Computed values

PBE run on WS3 [P6/mmm, no. 191] finished: cell volume V (12 atoms) = 336.3 Å³
r²SCAN run on Ba3LaH8 [Pm-3m] finished: cell volume V = 229.7 Å³, number of atoms in the cell = 12, volume per atom = 19.14 Å³
r2SCAN+rVV10 run on RbNbTeO6 [P312, no. 149] finished: cell volume V (9 atoms) = 149.6 Å³
PET-OMat-S (machine-learned potential) run on HfPt2Ge3 [Pm, no. 6] (remark: doubtful: it relaxed to a cell whose proportions differ from the given one's by over 8%) finished: cell volume V = 117.2 Å³, number of atoms in the cell = 6
r2SCAN+U run on MnSe2O5 [Pbcn, no. 60] finished: cell volume V = 460.8 Å³, number of formula units Z = 4
PBEsol run on Pt3Sn [R-3m, no. 166] finished: cell volume V (hexagonal axes) = 192.9 Å³, number of atoms in the cell = 12, volume per atom = 16.08 Å³
PBEsol run on AuInTeSe [Pbam, no. 55] finished: cell volume V (16 atoms) = 456.0 Å³
r²SCAN run on Mo6NiZn3N2 [R32, no. 155] finished: cell volume V (hexagonal axes, Z = 6) = 915.1 Å³
r²SCAN run on MgSnH6 [P312, no. 149] finished: cell volume V (8 atoms) = 83.16 Å³, volume per atom = 10.39 Å³
PBE run on Mn2Co [I4/mmm, no. 139] finished: cell volume V (Z = 2) = 67.86 Å³
PBEsol run on φ-AgIn2 [I4/mcm] finished: cell volume V = 261.5 Å³, number of formula units Z = 4
r²SCAN run on Sc2InC MAX phase finished: cell volume V = 148.5 Å³, number of atoms in the cell = 8
r²SCAN run on Mg2CdO3 [P-3m1, no. 164] finished: cell volume V (Z = 1) = 63.00 Å³
r2SCAN+rVV10 run on K2Zn(SeO3)2 [R-3m] finished: cell volume V (hexagonal axes, Z = 3) = 480.8 Å³
PBEsol run on YPd2Ge2 [I4/mmm, no. 139] finished: cell volume V = 178.1 Å³, number of formula units Z = 2
r²SCAN run on La3SnO [Pm-3m, no. 221] finished: cell volume V = 129.6 Å³, number of formula units Z = 1, volume per atom = 25.92 Å³